First-principles data

TaNbC2 (P-6m2, No. 187) | PBE | unit-cell volume 93.03 Å³ | number of formula units Z 2
Sr2ZrLaO6 (Fm-3m, No. 225) | r2SCAN | cell volume V (40 atoms) 658.4 Å³
Ta2Pt (P4/nmm, No. 129) | PET-OMat-S (machine-learned potential) | volume of the conventional unit cell 104.6 Å³ | number of formula units Z 2
hexagonal YGaO3 (P6_3cm, No. 185) | r2SCAN | volume of the unit cell (Z = 6) 368.7 Å³
SrGaSiH (P3m1, No. 156) | r2SCAN+rVV10 | unit cell volume (4 atoms) 73.92 Å³ | volume per atom 18.48 Å³
InGa4As5 (R3m, No. 160) | r2SCAN | cell volume (hexagonal axes) 716.2 Å³ | number of formula units Z 3
Heusler Co2TiAl (Fm-3m, No. 225) | HSE06 | conventional cell volume 203.2 Å³ | number of atoms in the cell 16
HfTi7N8O4 (Imm2) | r2SCAN | cell volume V 578.5 Å³ | number of atoms in the cell 40 | volume per atom 14.46 Å³
Na2Cd (P6_3/mmc, No. 194) | r2SCAN+rVV10 | volume of the unit cell 170.9 Å³ | number of formula units Z 2
MgZnO2 (R3m, No. 160) | PBEsol | unit cell volume (hexagonal axes) 142.3 Å³ | number of formula units Z 3
3R-MoSSe (R3m, No. 160) | rVV10 | cell volume (hexagonal axes) 178.3 Å³ | number of formula units Z 3 | volume per atom 19.81 Å³
Ta3Mo5C4N4 (Pmm2, No. 25) | r2SCAN | unit cell volume 167.7 Å³ | number of atoms in the cell 16
PbSb2O6 (R-3m, No. 166) | PBE | cell volume V (hexagonal axes) 1094 Å³ | number of atoms in the cell 81 | volume per atom 13.50 Å³
AgCrTe2 (R-3m) | CHGNet 0.3.0 (machine-learned potential) | cell volume V (hexagonal axes) 343.0 Å³ | number of atoms in the cell 12
KAsO2 (Pbcm, No. 57) | r2SCAN | unit cell volume 288.2 Å³ | number of atoms in the cell 16 | volume per atom 18.01 Å³
MgAg3 (I4/mmm, No. 139) | HSE06 | unit-cell volume (Z = 2) 143.1 Å³ | volume per atom 17.89 Å³
BaOsF6 (R-3) | r2SCAN | unit cell volume (hexagonal axes, Z = 3) 344.4 Å³ | volume per atom 14.35 Å³
Ra2Pd2Au (Cmcm) | r2SCAN | unit cell volume (20 atoms) 610.4 Å³
BaTmCo4O7 (P1, No. 1) | r2SCAN+U+rVV10 | unit cell volume 344.8 Å³ | number of atoms in the cell 26
RbSrPuBr6 (P-31c, No. 163) | r2SCAN+U | volume of the unit cell 753.5 Å³ | number of atoms in the cell 18
HfVH3 (Cmcm, No. 63) | PBE | unit cell volume (Z = 4) 174.0 Å³
Ba2Ca4Br9Cl3 (Pm) | PBE | unit-cell volume 655.0 Å³ | number of atoms in the cell 18 | volume per atom 36.39 Å³
GeSe2 (C2/c, No. 15) | HSE06+D3 | cell volume V 328.8 Å³ | number of formula units Z 4
Ga2PAs (Cm, No. 8) | LDA | unit-cell volume 501.7 Å³ | number of formula units Z 6 | volume per atom 20.90 Å³
SnCd3Te4 (I-42m) | MS1 | unit cell volume 604.2 Å³ | number of formula units Z 2
MgLaCuAsP (Cm, No. 8) | r2SCAN | conventional cell volume (Z = 6) 643.5 Å³
ordered Zr0.5Ti0.5O2 (P-4m2, No. 115) | PBE | unit cell volume 65.30 Å³ | number of atoms in the cell 6
Ce2Pt4ZnAl3 (P-4m2, No. 115) | PBEsol | unit cell volume 183.2 Å³ | number of formula units Z 1
Sn5TeS4 (Cmc2_1, No. 36) | r2SCAN | unit-cell volume 1103 Å³ | number of formula units Z 4
MoMnFeAl (F-43m, No. 216) | PBEsol | volume of the unit cell (Z = 4) 194.3 Å³ | volume per atom 12.14 Å³
Ca3Ga11 (Immm) | r2SCAN+rVV10 | volume of the unit cell (Z = 2) 541.8 Å³
ordered Ba0.5Sr0.5HfAg2Bi2 (R3m, No. 160) | PBEsol | cell volume V (hexagonal axes) 1006 Å³ | number of atoms in the cell 36